Calculated properties

r²SCAN+U, scaled to measurement gives MgHfO3 [R3c] a photoluminescence (PL) emission energy of divalent manganese from r2SCAN with a Hubbard U correction of 1.77 eV. r²SCAN+U, scaled to measurement gives diopside (CaMgSi2O6) (ion: Mn2+, site: Ca) a photoluminescence (PL) emission energy of divalent manganese from r2SCAN with a Hubbard U correction of 2.147 eV.